Calculated properties

1. TaSn [P213, no. 198]: DFT-r2SCAN DOS(E_F) 0.34 per eV per atom
2. AuSb2Se [C2/m]: DFT-r2SCAN DOS(E_F) 0.50 per eV per atom
3. Ba6AuIn2N [P21/c, no. 14]: DFT-r2SCAN DOS(E_F) 0.42 per eV per atom
4. RaEuAgS3 [C2/m]: r2SCAN+rVV10 DOS(E_F) 0.69 per eV per atom
5. La6YAl [P4/mmm, no. 123]: DFT-r2SCAN DOS(E_F) 1.23 per eV per atom
6. PaMn2Si2C [P4/mmm, no. 123]: DFT-r2SCAN DOS(E_F) 0.59 per eV per atom
7. NaTl3Pa2S6 [C2/m, no. 12]: r2SCAN+rVV10 DOS(E_F) 0.37 per eV per atom
8. Ba14Cu2In4N7 [P2/m, no. 10]: r2SCAN+rVV10 DOS(E_F) 0.15 per eV per atom
9. YZr5N4 [C2/m, no. 12]: DFT-r2SCAN DOS(E_F) 0.37 per eV per atom
10. CaCu2Sb2 [P4/nmm, no. 129]: DFT-r2SCAN DOS(E_F) 0.25 per eV per atom
11. Ti6Ru7Al16 [Fm-3m, no. 225]: DFT-r2SCAN DOS(E_F) 0.57 per eV per atom
12. BaCuSi2 [Pmmn, no. 59]: DFT-r2SCAN DOS(E_F) 0.31 per eV per atom